DFT results

Calculations on AlGa5Cs4 [C2, No. 5] with HSE06 yield a calculated band gap of 0.56 eV.
With r²SCAN, we obtain for Hg4Ra [I4/mmm, No. 139] an interband ε2 (0.5 eV) of 55, an interband ε2 (0.75 eV) of 16, an interband ε2 (1 eV) of 17, an interband ε2 (1.25 eV) of 30, an interband ε2 (1.5 eV) of 32 and an interband ε2 (2 eV) of 19.